## Cu₂InBSe₄ (space group I-4), point defect In_Cu, Wyck. 2c, x/a = 0, y/b = 0.5, z/c = 0.25
r2SCAN with HSE06 band edges results
transition level above valence band (+2/+1): 1.00 eV
transition level below conduction band (+2/+1): 0.71 eV
transition level above valence band (+1/0): 1.02 eV
transition level below conduction band (+1/0): 0.70 eV

## magnesium pyrovanadate (space group C2/m), -1% (100) biaxial strain
DFT (r2SCAN) results
remark: without LO-TO splitting
highest zone-center phonon frequency: 942 cm⁻¹

## amorphous W77Cu23
DFT (r2SCAN) results
remark: a learned potential made the glass; some cells are partly ordered
harmonic heat capacity (100 K): 0.111 J/(g K)
harmonic heat capacity (150 K): 0.134 J/(g K)
harmonic heat capacity (200 K): 0.144 J/(g K)
harmonic heat capacity (250 K): 0.149 J/(g K)
harmonic heat capacity (300 K): 0.152 J/(g K)
harmonic heat capacity (400 K): 0.156 J/(g K)

## cubic CdTe (110)/cubic PbTe (110) heterointerface, lattice match 2
r2SCAN+rVV10 with HSE06 band edges results
valence offset (film less substrate): -0.288 eV
conduction offset (film less substrate): 0.618 eV
measured: the interface of PbTe with CdTe: valence band offset 0.135 eV (in size, (111) face, PbTe on CdTe(111)B, photoemission), conduction band offset 1.145 eV (in size, (111) face, PbTe on CdTe(111)B, photoemission)

## RbLi₂AsS₄ (space group I-42m)
r2SCAN shifted to the HSE06 gap results
onset of direct absorption at 1 per μm: 3.73 eV
calculated onset above band gap: 0.70 eV
onset of direct absorption at 10 per μm: 4.27 eV
direct absorption at 589 nm: 0.00 per μm
efficiency of an ideal solar cell 0.5 μm thick by direct absorption: 0.9 %

## CaCrP₂O₇ (space group P-1)
r2SCAN+U results
field gradient Vzz (Ca): 2.96 ×10²¹ V/m²
field gradient's asymmetry (Ca): 0.14
quadrupole coupling size (Ca): 2.92 MHz
highest NQR line (Ca): 0.624 MHz
field gradient Vzz (Cr): -4.18 ×10²¹ V/m²
field gradient's asymmetry (Cr): 0.15

## Ni₀.₂₅Mg₁.₇₅V₂O₇ (space group P2₁/c), disordered solid solution
hybrid DFT (HSE06) results
calculated band gap: 4.34 eV

## BaPt₂BiSb (space group P2₁/m)
r2SCAN+rVV10 results
quadrupole coupling size (Bi): 130 MHz
highest NQR line (Bi): 21.6 MHz
field gradient Vzz (Sb): -17.9 ×10²¹ V/m²
field gradient's asymmetry (Sb): 0.36
quadrupole coupling size (Sb): 235 MHz
highest NQR line (Sb): 68.7 MHz

## Ba3Cu2Al7 (space group R-3m)
DFT (r2SCAN) results
interband ε2 (3 eV): 13
interband ε2 (5 eV): 4.9

## AlGa₃P₂Sb₂ (space group C2), -1% (100) biaxial strain
hybrid DFT (HSE06) results
calculated smallest direct gap: 1.900 eV

## Bi12SnO20 (space group I23), F on O's site, site 8c at 0.39 0.39 0.39
hybrid DFT (HSE06) results
transition level above valence band (+1/-1): 2.71 eV
transition level below conduction band (+1/-1): 0.80 eV

## Y2CuB2 (space group Cmmm)
DFT (r2SCAN) results
interband ε2 (3 eV): 10
interband ε2 (5 eV): 6.6

## elpasolite Cs₂NaGdBr₆
r2SCAN+SOC results
orbital moments (spins along a, Gd): 0.016 μB

## SrYAgSSe2 (space group Cmcm)
PET-MAD-S 1.6+D3(BJ) (machine-learned potential) results
lowest optical phonon at the zone centre (negative if imaginary): 59.00 cm⁻¹
mean lattice thermal conductivity at 300 K: 1.855 W/(m K)
mean lattice thermal conductivity at 300 K with a single isotope of each element: 1.867 W/(m K)

## Pm₃FeO₆ (space group Cmc2₁)
r2SCAN+U results
mean Bader charge (Pm): 2.19 e
mean Bader charge (Fe): 1.73 e
mean Bader charge (O): -1.38 e

## Hf2Rh4Pd2B (space group I4/mmm)
DFT (r2SCAN) results
states at the Fermi level per eV per atom of its element (Hf 5d): 0.10
states at the Fermi level per eV per atom of its element (Pd 4d): 0.50
states at the Fermi level per eV per atom of its element (Rh 4d): 0.79
states at the Fermi level per eV per atom of its element (B 2p): 0.071

## Ca2YGa6 (space group P6/mmm)
DFT (r2SCAN) results
resistivity times mean free path along worst axis: 26.6 ×10⁻¹⁶ Ω m²

## akimotoite (magnesium metasilicate) (space group R-3), (01-12) surface plane, top layer O, then O and Mg
DFT (r2SCAN) results
outer atoms move out from slab middle (O): -0.02 Å

## Ag₂BeSnTe₄ (space group I-42m)
r2SCAN+rVV10 results
formation energy: -0.18 eV per atom

## SrCu₃As₂ (space group C2/m)
DFT (r2SCAN) results
nearest neighbours (Cu–As): 2.41 Å
nearest neighbours (Sr–As): 3.16 Å

## fluorite-type AuIn₂, uniaxial [111] strain of +0.8%
DFT (r2SCAN) results
lowest optical phonon at the zone centre (negative if imaginary): 113.9 cm⁻¹

## cubic Ir (100)/tetragonal Ba₂HfS₄ (101)
r2SCAN+rVV10 results
shortest distance across: 2.32 Å
interface dipole: 2.38 eV

## Zr6Pd7Al16 (space group Fm-3m)
DFT (r2SCAN) results
remark: without LO-TO splitting
highest zone-center phonon frequency: 381 cm⁻¹

## CaSnS₂ (space group P2₁/m)
r2SCAN+SOC results
remark: The undoped crystal's own electrons and holes change the coefficient by 10 μV/K or more up to 10¹⁸ per cm³ at 900 K, and the second set's often at heavier doping and lower temperature too. Those values hang on the gap, and on giving electrons and holes the same relaxation time. r2SCAN usually makes a gap too narrow. HSE06 gives these bands a gap of 0.81 eV
undoped Seebeck coefficient (best conducting, 300 K): 299 μV/K
undoped Seebeck coefficient (best conducting, 600 K): 176 μV/K
undoped Seebeck coefficient (best conducting, 900 K): 122 μV/K
undoped Seebeck coefficient (second, 300 K): 192 μV/K
undoped Seebeck coefficient (second, 600 K): 148 μV/K
undoped Seebeck coefficient (second, 900 K): 122 μV/K